Simulation summary

Task: estimate the r2SCAN meta-GGA result for GdMoO₄Br (P1̄).
Answer: bulk modulus 54 GPa

Task: estimate the r2SCAN meta-GGA result for NiAs-type zirconium monotelluride.
Answer: bulk modulus 99 GPa

Task: estimate the r²SCAN+rVV10 result for Cd2OTe (I-42d).
Answer: bulk modulus 69 GPa

Task: estimate the r2SCAN meta-GGA result for Sr₃Ir₄Pb₁₃ (Pm3̄n).
Answer: bulk modulus 66 GPa

Task: estimate the r2SCAN meta-GGA result for TiPt₅Zn₂ (I4/mmm).
Answer: bulk modulus 223 GPa

Q: What does r2SCAN meta-GGA give for Sc5CoIn4 (P4/mmm)?
A: The bulk modulus is 76 GPa.

Q: What does r2SCAN meta-GGA give for Mg₉PdSi₁₀P₂₀ (P1)?
A: The bulk modulus is 80 GPa.

Q: What does r²SCAN+U give for FeZr₃F₁₅ (R3̄c)?
A: The bulk modulus is 104 GPa.

Task: estimate the DFT (PBEsol) result for W₃Fe (Fm3̄m) (remark: not the ground state).
Answer: bulk modulus 286 GPa

Q: What does r2SCAN meta-GGA give for NaVO2F2 (P2/c)?
A: The bulk modulus is 52 GPa.

Q: What does r2SCAN meta-GGA give for Nb₄SiSe₈ (R3m)?
A: The bulk modulus is 70 GPa.

Q: What does r²SCAN+rVV10 give for CoIrTe4 (P2/m)?
A: The bulk modulus is 57 GPa.

Task: estimate the r2SCAN meta-GGA result for Y₈Sn₅P (I4̄).
Answer: bulk modulus 64 GPa

Q: What does DFT (PBEsol) give for Zr₄CN₃ (Pmmm)?
A: The bulk modulus is 261 GPa.

Task: estimate the r2SCAN meta-GGA result for CaSn(PO4)2 (P-3).
Answer: bulk modulus 60 GPa

Q: What does r2SCAN meta-GGA give for LuGe₃ (Cmcm) (on the lattice of TiGe3)?
A: The bulk modulus is 152 GPa.

Q: What does r2SCAN meta-GGA give for Sc₆In₂BO (Fm3̄m)?
A: The bulk modulus is 94 GPa.

Q: What does PET-OMAD-S (machine-learned potential) give for HfNbTi2N4 (Cmmm)?
A: The bulk modulus is 275 GPa.

Q: What does r2SCAN meta-GGA give for Cr₂P₅O₁₆ (P2/c)?
A: The bulk modulus is 47 GPa.

Task: estimate the r2SCAN meta-GGA result for ZrNbIr₁₀ (C2/m).
Answer: bulk modulus 325 GPa

Q: What does DFT (PBEsol) give for Ti7Mn2 (C2/m)?
A: The bulk modulus is 137 GPa.

Q: What does r2SCAN meta-GGA give for SrPtIn (Pnma)?
A: The bulk modulus is 70 GPa.

Q: What does r2SCAN meta-GGA give for Ba3La4O9 (R3)?
A: The bulk modulus is 94 GPa.

Task: estimate the DFT-LDA result for VMnCoPt (Pmmm).
Answer: bulk modulus 273 GPa

Task: estimate the r2SCAN meta-GGA result for MgAl3Ge3 (R-3).
Answer: bulk modulus 54 GPa

Task: estimate the PET-OMAD-S (machine-learned potential) result for LuIn₆GaN₈ (P3m1).
Answer: bulk modulus 135 GPa

Task: estimate the PET-OMAD-S (machine-learned potential) result for Pd₂AgAl (P4/mmm).
Answer: bulk modulus 148 GPa

Q: What does PET-OMAD-S (machine-learned potential) give for HfZr₃V₃N₇ (R3m)?
A: The bulk modulus is 257 GPa.

Task: estimate the PET-OMAD-S (machine-learned potential) result for In₂NbVO₈ (Amm2) (1 + 1 superlattice).
Answer: bulk modulus 75 GPa

Task: estimate the r2SCAN meta-GGA result for GeSi7C8 (P63mc).
Answer: bulk modulus 223 GPa

Task: estimate the r2SCAN meta-GGA result for Ca₂Ag₃TaO₆ (C2/m).
Answer: bulk modulus 103 GPa

Task: estimate the r2SCAN meta-GGA result for Sc₈Ti₇N₁₄ (P1̄).
Answer: bulk modulus 226 GPa